Computed values

- orthorhombic MgRuIn$_2$ (space group #63), 99Ru Mössbauer spectrum: r2SCAN meta-GGA δ$_{IS}$ (Ru, rel. to Ru metal) -0.58 mm/s, quadrupolar coupling constant at the Ru nucleus 0.17 mm/s, principal EFG component V$_{zz}$ at the Ru site 2.25 ×10²¹ V/m², (V$_{xx}$ − V$_{yy}$)/V$_{zz}$ at the Ru site 0.42